compound & space group & functional & mean Bader basin volume (Ho) [Å³] & mean Bader basin volume (Mn) [Å³] & mean Bader basin volume (B) [Å³] \\
\hline
B$_{4}$HoMn & Pbam, no. 55 & DFT (r2SCAN) & 12.9 & 9.5 & 8.7 \\